DFT results

orthorhombic Rb₂CrBrCl₃ [Aea2, no. 41] by r2SCAN+U+rVV10 => formation energy from the elements -1.8 eV/atom
monoclinic BaMg₂Si₂O₇ [C2/c, no. 15], n-type conduction by HSE06+SOC => S at carrier concentration 1e+18 cm⁻³ and T = 600 K -474 μV K⁻¹, S at carrier concentration 1e+19 cm⁻³ and T = 600 K -280 μV K⁻¹, S at carrier concentration 1e+20 cm⁻³ and T = 600 K -111 μV K⁻¹
SrCaGaGeN [P21/m] by r²SCAN => EFG tensor eigenvalue V_zz for Ge -2.68 ×10²¹ V/m², η_Q(Ge) 0.50, Ge NQCC (absolute value) 12.7 MHz, maximum germanium nuclear quadrupole resonance (NQR) frequency 2.08 MHz, EFG tensor eigenvalue V_zz for N -2.22 ×10²¹ V/m², η_Q(N) 0.88
monoclinic Ba₂YCu₅S₆ [C2/m, no. 12] by r²SCAN => electron effective mass along [010] 0.36 m_e, electron effective mass m_e* at 2° from a 0.82 m_e, m_e* at 2° from the ab-plane normal 18 m_e